At the r2SCAN+rVV10 level, Ti2NbIn (Fm-3m) shows a volume of the unit cell (16 atoms) of 284.1 Å³.